Calculated properties

Within time-dependent LDA, OsRu3B8 (space group Pmm2, no. 25) is found to have a position of the main maximum of −Im(1/ε) in TD-DFT of 27.8 eV. In experiments on Si (Fd-3m), the Poisson's ratio is 0.27 (298 K), the longitudinal speed of sound is 8.95 km/s (298 K, isotropic average from elastic moduli) and the transverse speed of sound is 5.39 km/s (single crystal). In experiments on Si (diamond, Fd-3m), the Debye temperature is 625 K (mean value). Within GFN1-xTB (tight binding), hexagonal diamond Si (space group P63/mmc, no. 194) is found to have an elastic stiffness c44 of 34.70 GPa, an isotropic Poisson ratio (VRH) of 0.272, a polycrystalline P-wave velocity of 8.208 km/s, a transverse elastic wave velocity in the polycrystal of 4.597 km/s and a θD from elastic constants of 543.4 K.